Calculated properties

Calculations on ordered Pt3Sn0.5Ge0.5 (P4/mmm) with r2SCAN yield an E above hull of 72 meV per atom, an energy of cohesion of 5.45 eV atom⁻¹, an electronic DOS g(E_F) of 0.32 per eV per atom, a band value of the electronic specific heat coefficient of 3.04 mJ/(mol K²), a volumetric mass density of 17.93 g/cm³ and a formation energy per atom including spin-orbit coupling of -0.260 eV atom⁻¹.